Computed values

| crystal | space group | method | cell volume V [Å³] | number of formula units Z |
|---|---|---|---|---|
| HgMgSe3TeZn2 | Cm, monoclinic | DFT-HSE06 | 429.4 | 2 |
| Sr4SeS2Te | Pmmm | DFT-HSE06 | 247.6 | 1 |